First-principles data

Calculations on CoI2RhTe2 in Cm with HSE06 hybrid DFT yield a computed least direct gap of 1.70 eV. With PET-OMAD-S (machine-learned potential), we obtain for magnesium cadmium telluride (MgCdTe2) in P3m1 a shear modulus (Hill average) of 12.07 GPa, a Young's modulus (Hill average) of 32.72 GPa, an elastic constant C11 of 54.64 GPa, an elastic constant C12 of 31.90 GPa, an elastic constant C13 of 25.96 GPa and an elastic constant C33 of 62.25 GPa. With PBEsol, Reuss's bound at 300 K, we obtain for ErAg2In in Fm-3m a Reuss bulk modulus at 300 K by PBEsol of 87.3 GPa. With r2SCAN+rVV10, we obtain for NiCl3 in P-1 a largest atomic moment of 0.88 μB, a magnetisation of 0.00 T and a lead of parallel spins over the best other order of -2 meV per magnetic atom.